Computed values

According to r2SCAN, titanium dioxide(B) has a volume of the conventional unit cell (24 atoms) of 286.9 Å³.
According to r²SCAN+rVV10, orthorhombic Ba3 Ce1 Te7 (Imm2, orthorhombic) has a volume of the conventional unit cell of 832.3 Å³ and a number of formula units Z of 2.
According to r2SCAN, Zr3Nb2Si3 (P63/mcm) has a volume of the conventional unit cell (Z = 2) of 287.0 Å³ and a volume per atom of 17.94 Å³.
According to r2SCAN, monoclinic Ba3 Cr2 S7 (P21/m, monoclinic) has a volume of the conventional unit cell of 653.5 Å³ and a number of atoms in the cell of 24.
According to r2SCAN, orthorhombic Al4 As3 Ga2 Sb3 (Pmm2, orthorhombic) has a volume of the conventional unit cell of 311.9 Å³ and a number of atoms in the cell of 12.
According to r²SCAN+rVV10, trigonal In3 N4 Sc1 (P3m1, trigonal) has a volume of the conventional unit cell of 121.2 Å³ and a number of atoms in the cell of 8.
According to PET-MAD-S 1.6 (machine-learned potential), SiGe3O8 (P2/m) has a volume of the conventional unit cell of 107.1 Å³ and a number of atoms in the cell of 12.
According to r²SCAN+D3(BJ)-ATM, orthorhombic At1 H4 N1 (Imm2, orthorhombic) has a volume of the conventional unit cell of 200.5 Å³ and a number of atoms in the cell of 12.
According to vdW-DF2, monoclinic potassium lead chloride (KPb2Cl5) (P21/c, monoclinic) has a volume of the conventional unit cell (Z = 4) of 954.9 Å³ and a volume per atom of 29.84 Å³.
According to r2SCAN, hexagonal As1 Li1 Ti1 (P63/mmc, hexagonal) has a volume of the conventional unit cell of 94.08 Å³ and a number of atoms in the cell of 6.
According to PBE, K2SiO3 (P21/c) (remark: it relaxed far from the starting structure) has a volume of the conventional unit cell of 1276 Å³ and a number of atoms in the cell of 72.
According to MS1, beta-yttrium disilicate (C2/m, monoclinic) has a volume of the conventional unit cell of 289.4 Å³, a number of formula units Z of 2 and a volume per atom of 13.15 Å³.
At the PBEsol level, orthorhombic Ca2 O1 S1 (Pmmn, orthorhombic) shows a volume of the conventional unit cell (Z = 2) of 150.1 Å³ and a volume per atom of 18.76 Å³.
According to rSCAN, cubic Cd1 Li1 Nb1 Pt1 (F-43m, cubic) has a volume of the conventional unit cell (16 atoms) of 255.4 Å³.
At the r2SCAN level, CuNiZn2 (P4/mmm) shows a volume of the conventional unit cell of 47.96 Å³, a number of formula units Z of 1 and a volume per atom of 11.99 Å³.
According to OFR2, CoPt2Pd (P4/mmm) has a volume of the conventional unit cell of 55.77 Å³ and a number of atoms in the cell of 4.
According to HSE06+D3, tetragonal Ag1 In2 Sb1 Te2 (I-4m2, tetragonal) has a volume of the conventional unit cell (12 atoms) of 392.5 Å³.
At the PBE level, tetragonal Ga1 In5 Mg2 (P4/mmm, tetragonal) shows a volume of the conventional unit cell (8 atoms) of 194.4 Å³ and a volume per atom of 24.30 Å³.
According to r²SCAN+D3(BJ)-ATM, orthorhombic Ga5 In1 Si2 Sr4 (Imm2, orthorhombic) has a volume of the conventional unit cell of 608.3 Å³ and a number of formula units Z of 2.
At the SevenNet-0 (machine-learned potential) level, rhombohedral F6 In1 K1 Li2 (R-3, rhombohedral) shows a volume of the conventional unit cell (hexagonal axes) of 468.4 Å³ and a number of formula units Z of 3.
According to PBEsol, hexagonal Ba1 Ga2 Sn3 (P6/mmm, hexagonal) has a volume of the conventional unit cell (Z = 1) of 164.6 Å³.
According to r2SCAN, monoclinic Ac1 Ir1 O6 Ra2 (C2/m, monoclinic) has a volume of the conventional unit cell (Z = 2) of 337.6 Å³.
At the r2SCAN level, tetragonal Pd1 V8 (I4/mmm, tetragonal) shows a volume of the conventional unit cell (Z = 2) of 241.6 Å³ and a volume per atom of 13.42 Å³.
According to PBE, trigonal Mg8 S4 Se1 Te3 (P3m1, trigonal) has a volume of the conventional unit cell of 438.4 Å³, a number of formula units Z of 1 and a volume per atom of 27.40 Å³.